With DFT (r2SCAN), we obtain for Ag7BiF12 (R-3, No. 148) a calculated whole band gap of the insulating spin of 2.37 eV.
With DFT (r2SCAN), we obtain for ClEu2O2 (P-3m1, No. 164) a calculated whole band gap of the insulating spin of 4.63 eV.
Calculations on spinel Ni2CoO4 (Fd-3m) with r²SCAN+U yield a calculated whole band gap of the insulating spin of 3.73 eV.
Calculations on NpO12Rb2U3 (R-3m, No. 166) with DFT (r2SCAN) yield a calculated whole band gap of the insulating spin of 2.16 eV.
With DFT (r2SCAN), we obtain for Ba8Pd4Sc3O18 (Pm-3m) a calculated whole band gap of the insulating spin of 1.24 eV.
With r²SCAN+U, we obtain for Mg2Ni9O13 (C2/m, No. 12) a calculated whole band gap of the insulating spin of 2.32 eV.
With r²SCAN+U, we obtain for Sr2MnCrO6 (P4/mmm) a calculated whole band gap of the insulating spin of 0.63 eV.
Calculations on Br6NaV2 (C2/m, No. 12) with r²SCAN+U+rVV10 yield a calculated whole band gap of the insulating spin of 4.28 eV.
With r²SCAN+rVV10, we obtain for InNa3Pu3Se8 (R-3m, No. 166) a calculated whole band gap of the insulating spin of 1.55 eV.